Calculated properties

Mn2TiSe6 (space group C2/m) / r2SCAN+rVV10 / g(EF): 0.096 per eV per atom
Ni2Pd2Pt (space group Immm, #71) / r²SCAN / g(EF): 1.07 per eV per atom
Ti4CN2 (space group Cmcm, #63) / r²SCAN / g(EF): 0.27 per eV per atom
PtGaO4 (space group I41md) / r²SCAN / g(EF): 0.14 per eV per atom
Ni7Zn6Ge2 (space group Fd-3m) / r²SCAN / g(EF): 0.41 per eV per atom
FeCo5 (space group Cmmm, #65) / r²SCAN / g(EF): 0.57 per eV per atom
Zr2FeNiIr2Al2 (space group P-4m2, #115) / r²SCAN / g(EF): 0.41 per eV per atom
YMoN2 (space group Pnma, #62) / r²SCAN / g(EF): 0.077 per eV per atom
LaNiCuZn (space group R3m, #160) / r²SCAN / g(EF): 0.75 per eV per atom
YCo4As2 (space group P42/mnm, #136) / r²SCAN / g(EF): 0.62 per eV per atom
YPd2Sn (space group P21/m, #11) / r²SCAN / g(EF): 0.42 per eV per atom
LaFe2Al9 (space group I41/amd, #141) / r²SCAN / g(EF): 0.47 per eV per atom